Calculations on tetragonal Br₂Cs in #139 with r²SCAN+rVV10 yield a density of 3.82 g/cm³, an energy above competing phases of 30 meV/atom and a cohesive energy of 2.64 eV/atom. Calculations on monoclinic O₆OsPb₂Zn in #12 with r2SCAN yield a density of 10.11 g/cm³, an energy above competing phases of 35 meV/atom, a cohesive energy of 4.49 eV/atom and a states at Fermi level of 0.25 per eV per atom. In the lab, FeO4V (P-1) shows a density of 3.68 g/cm³. With r2SCAN, we obtain for cubic FeO₄V in #216 a density of 2.06 g/cm³ and a cohesive energy of 5.57 eV/atom. Calculations on triclinic AsBiO₃ in #2 with r2SCAN yield a density of 7.13 g/cm³, an energy above competing phases of 30 meV/atom and a cohesive energy of 4.05 eV/atom. In the lab, Pb3(AsO4)2 (phase not stated) shows a density of 7.8 g/cm³. With r2SCAN, we obtain for Pb3(AsO4)2 in R-3m a density of 7.92 g/cm³, an energy above competing phases of 22 meV/atom and a cohesive energy of 4.27 eV/atom. Calculations on tetragonal AlTa₂Ti in #123 with PBEsol yield a density of 10.90 g/cm³, a mean distance to the nearest neighbour of 2.796 Å, a lattice constant a of 3.365 Å, a lattice constant c of 5.872 Å and a mean distance from the Ta site to its 14 nearest neighbours of 2.979 Å. In the lab, CsI3Sr (Cmcm) shows a density of 4.25 g/cm³ (single crystal, Eu-doped). With r²SCAN+rVV10, we obtain for orthorhombic CsI₃Sr in #62 a density of 4.35 g/cm³ and a cohesive energy of 3.33 eV/atom. With r2SCAN, we obtain for tetragonal BaPd₂Zn₂ in #139 a density of 7.54 g/cm³, a cohesive energy of 3.16 eV/atom and a states at Fermi level of 0.336 per eV per atom. With r2SCAN, we obtain for orthorhombic Ac₂MnO₆Tc in #51 a density of 8.69 g/cm³, an energy above competing phases of 31 meV/atom and a cohesive energy of 6.16 eV/atom. Calculations on rocksaline MgN₂W with r2SCAN yield a density of 10.13 g/cm³, an energy above competing phases of -198 meV/atom and a cohesive energy of 5.89 eV/atom. Calculations on tetragonal Co₂InP₂ in #139 with PBEsol yield a density of 6.05 g/cm³ and a states at Fermi level of 0.41 per eV per atom. With r2SCAN, we obtain for triclinic Ga₃Si₆Tc₅Zn in #1 a density of 7.78 g/cm³ and a cohesive energy of 5.10 eV/atom. With r2SCAN, we obtain for cubic CLa₃Tl in #221 a density of 7.29 g/cm³, a cohesive energy of 4.72 eV/atom and a states at Fermi level of 0.55 per eV per atom. Measurements on S3SnTl2 (C2/m) find a density of 6.27 g/cm³ (monoclinic). With r²SCAN+rVV10, we obtain for monoclinic S₃SnTl₂ in #12 a density of 6.36 g/cm³, an energy above competing phases of 18 meV/atom and a cohesive energy of 3.40 eV/atom. With r2SCAN, we obtain for MnAl2Te4 in Amm2 a density of 4.58 g/cm³ and a cohesive energy of 3.32 eV/atom. Calculations on Hf5ZnSb3 in P63/mcm with r2SCAN yield a density of 12.05 g/cm³, a cohesive energy of 5.11 eV/atom and a states at Fermi level of 0.41 per eV per atom.